DFT results

formula & space group & case & theory & remark & result \\
\hline
RbPrNb2O7 & Imma & - & DFT (r2SCAN) & - & hole effective mass along a 3.7 m_0; hole mass parallel to the c-axis 7.6 m_0; m*h,b 15 m_0 \\
Tl2Ag2ThS4 & C2/m, monoclinic & - & r²SCAN+rVV10 & - & E above hull 3 meV atom⁻¹; cohesive energy 4.27 eV atom⁻¹; calculated density 7.35 g/cc; DFT+SOC formation energy -0.930 eV atom⁻¹ \\
FrNaHgSe2 & Cmme & - & r²SCAN+rVV10 shifted to the HSE06 gap & - & static refractive index n(0) 2.19; high-frequency dielectric constant ε∞ 4.78; refractive index at 589 nm 2.32; double refraction at long wavelengths 0.231; optical birefringence at 589 nm 0.282; Abbe number 11 \\
Ti2SeS3 & C2/m, monoclinic & - & r²SCAN+rVV10 & - & E_form -1.46 eV atom⁻¹ \\
hexagonal Ge5Sb2Te8 & - & - & r²SCAN+rVV10 & - & mean atomic volume 28.4 A^3/atom \\
HgCdTe2 & P3m1, trigonal & neodymium-on-mercury substitution (NdHg) & r²SCAN+rVV10 with HSE06 band edges & 4f levels left out & donor level (0/+) above Ev 0.61 eV; donor level (0/+) below Ec 0.00 eV \\
Sb4AsTe7 & P-3m1, trigonal & - & HISS & - & density of electronic states g(E) within roughly 0.4 eV on either side of the Fermi level 0.337 states/eV per atom \\
Y4Zn2InAl & R-3m, rhombohedral & - & DFT (r2SCAN) & - & reflectance at a wavelength of 450 nm 55 %; reflectance at a wavelength of 550 nm 55 %; reflectance at a wavelength of 633 nm 55 %; reflectance at a wavelength of 650 nm 54 % \\
DyHS & P-6m2, hexagonal & - & r²SCAN+rVV10 & - & calculated density 7.29 g/cc; decomposition energy (negative if stable) -103 meV atom⁻¹ \\
FrCu2IBr2 & P21/m, monoclinic & - & r²SCAN+rVV10 & - & shortest Cu–Br distance 2.44 angstrom; shortest Cu–I distance 2.62 angstrom; shortest Fr–Br distance 3.69 angstrom \\
tetrafluorophosphorane & P21/c, monoclinic & - & hybrid DFT (HSE06) & - & computed smallest direct band-gap energy Eg,dir 9.59 eV; computed energy gap including spin-orbit interaction 9.56 eV \\
Mn2FePtNi2 & P4mm & - & EV93 & - & net spin moment 2.04 μ_B/atom \\
Rb3Ba7Ni5Ir5O30 & R3m & - & DFT (r2SCAN) & - & mean atomic volume 13.4 A^3/atom \\
Hg2TeI2 & P213 & - & r²SCAN+rVV10 & - & mean atomic volume 39.2 A^3/atom \\
Hf2Be2C3 & R-3m & - & r²SCAN with the coupling to phonons & - & r2SCAN Sommerfeld coefficient 1.62 mJ/(mol K²) \\
MgAl2Te2Se2 & P1, triclinic & - & r²SCAN+rVV10 and r²SCAN & - & largest longitudinal piezoelectric stress constant 0.23 C m⁻²; piezoelectric coefficient d33 maximized over crystal orientation 4.1 pC/N; max. piezo charge constant d (shear mode) 8.1 pC/N; absolute hydrostatic piezoelectric constant dh 0.7 pC/N; effective g33 along the optimum direction 55.3 mV m/N; largest squared thickness coupling factor 0.9 % \\
Ni2FeRhO6 & R3, rhombohedral & - & hybrid DFT (HSE06) & - & size of the largest magnetic moment inside any iron atomic sphere 3.95 μ_B; size of the largest magnetic moment inside any nickel atomic sphere 1.50 μ_B; size of the largest magnetic moment inside any rhodium atomic sphere 0.48 μ_B; size of the largest magnetic moment inside any oxygen atomic sphere 0.12 μ_B \\
AuRhTe2 & R-3m, rhombohedral & - & DFT-PBEsol & without LO-TO splitting & highest Γ-point phonon frequency 234 1/cm \\
EuNiN & P42/mmc, tetragonal & - & DFT (r2SCAN) & - & mean atomic volume 15.6 A^3/atom \\
La2In3Si & Pmm2, orthorhombic & - & DFT (r2SCAN) & - & DOS at EF 0.42 per eV per atom \\
Mg7Ag12Ga & R3m & - & DFT (r2SCAN) & - & Ag 4d PDOS at EF (states/eV/Ag atom) 0.030; Ga 4s PDOS at EF (states/eV/Ga atom) 0.079; Ga 4p PDOS at EF (states/eV/Ga atom) 0.46 \\
Sr2Pd(101) surface & I4/mcm, tetragonal & 7.6 Å film & DFT (r2SCAN) & doubtful: the cell's symmetry or starting geometry may have kept it from a lower structure & WF 2.68 eV \\
LaPd4As2 & P42/mnm, tetragonal & - & DFT (r2SCAN) & metallic, and in good metals electrons carry most of the heat & K/G 3.11; longitudinal elastic wave velocity (vl) 4.52 km/s; transverse acoustic velocity 2.15 km/s; average elastic wave velocity vm 2.42 km/s; Debye temperature 275 K; lower limit of lattice thermal conductivity 0.72 W/m-K \\
β-Al0.25Ga1.75O3/β-Ga2O3 on β-Al0.25Ga1.75O3(−201) & - & - & a dielectric-dependent hybrid + SOC & - & conduction band offset of β-Ga2O3 with respect to β-Al0.25Ga1.75O3 -0.192 eV; computed band gap of β-Al0.25Ga1.75O3 5.306 eV; computed band gap of β-Ga2O3 5.118 eV \\
TiMn2Ga & Fm-3m, cubic & - & MACE-MPA-0 (machine-learned potential) & - & frequency of the lowest Γ-point optical mode (negative values denote imaginary frequencies) 202.2 1/cm \\
Fr2RbInI6 & Fm-3m, cubic & - & r²SCAN+rVV10 & - & highest-frequency I NQR line 177 MHz \\
SrAu2InAl & I-4m2, tetragonal & - & DFT (r2SCAN) & - & elastic stiffness constant C11 93.4 GPa; elastic stiffness constant C12 54.4 GPa; elastic stiffness constant C13 66.9 GPa; elastic stiffness constant C33 107 GPa; elastic stiffness constant C44 29.5 GPa; elastic stiffness constant C66 21.6 GPa \\
Ruddlesden-Popper Ba4Zr3S10 & I4/mmm, tetragonal & - & r²SCAN + SOC & The undoped crystal's own electrons and holes change the coefficient by 10 μV/K or more up to 10¹⁸ per cm³ at 600 K and up to 10¹⁹ at 900 K, and the second set's often at heavier doping and lower temperature too. Those values, of which some even have their sign reversed, hang on the gap, and on giving electrons and holes the same relaxation time. r2SCAN usually makes a gap too narrow. HSE06 gives these bands a gap of 1.18 eV & ratio of electrical conductivity to relaxation time at 600 K without doping 0.010 ×10¹⁸ per Ω m s; ratio of electrical conductivity to relaxation time at 900 K without doping 0.19 ×10¹⁸ per Ω m s \\
La5Mg8Sn8 & C2/m, monoclinic & - & DFT (r2SCAN) & - & mean Bader atomic volume of lanthanum 25.8 Å3; mean Bader atomic volume of magnesium 8.3 Å3; mean Bader atomic volume of tin 49.9 Å3 \\
KHfPS5 & C2/m & - & r²SCAN+rVV10 & - & mean Bader atomic volume of potassium 22.8 Å3; mean Bader atomic volume of hafnium 12.4 Å3; mean Bader atomic volume of phosphorus 10.2 Å3; mean Bader atomic volume of sulfur 32.0 Å3 \\
Sr3Ge2P4 & P21/c, monoclinic & - & r²SCAN+rVV10 & - & √⟨u²⟩ per Cartesian component for Sr at 298 K 0.097 angstrom; √⟨u²⟩ per Cartesian component for Ge at 298 K 0.083 angstrom; √⟨u²⟩ per Cartesian component for P at 298 K 0.090 angstrom \\
ThTeSe2 & P21/m & - & an optimally tuned hybrid (PBE-based) & - & SR exact-exchange weight from optimal tuning 32.4 %; position variance ⟨r²⟩ − ⟨r⟩² of the tuning Wannier function 3.24 Å² \\